Calculations on amorphous 62.1SiO₂·22.1Al₂O₃·15.9Y₂O₃ with a learned potential yield a density of 3.122 g/cm³, a number density of 73.925 atoms/nm³ and a mean coordination of the cations of 4.658.
Calculations on Ba₂HfIrO₆ (R-3m) with r2SCAN yield a density of 8.51 g/cm³.